LaBiO4 [C2/c] by PBEsol => cell volume V (Z = 4) 351.7 Å³
AlCTaTi [P63mc] by PBEsol => conventional cell volume 110.5 Å³, number of formula units Z 2
AuCuGeSe4Zn [I-4] by PET-MAD-S 1.6 (machine-learned potential) => volume of the unit cell 369.9 Å³, number of atoms in the cell 16, volume per atom 23.12 Å³
S2Sc6SiTe3 [C2/m] by r²SCAN => cell volume 525.8 Å³, number of formula units Z 2
CoFeMnNi [Pmmm] by PBE => cell volume (4 atoms) 47.63 Å³
AlPtRuTi [P4mm] by PBEsol => unit cell volume 56.99 Å³, number of atoms in the cell 4
CdZnS2 [P3m1] by PBEsol => unit cell volume (4 atoms) 87.28 Å³
Br6CaLaTl [P-31c] by r2SCAN+rVV10 => volume of the conventional unit cell (18 atoms) 671.4 Å³
AgB2CoEr [I-4m2] by PBEsol => unit cell volume (10 atoms) 121.3 Å³
CrSn2 [Fddd] by r2SCAN+rVV10 => unit-cell volume 899.7 Å³, number of atoms in the cell 48
B2 MnZn [Pm-3m] by r²SCAN => volume of the conventional unit cell 28.20 Å³, number of formula units Z 1
Ge2C3 [R3m] by PBEsol => unit-cell volume (hexagonal axes) 331.1 Å³, number of atoms in the cell 30, volume per atom 11.04 Å³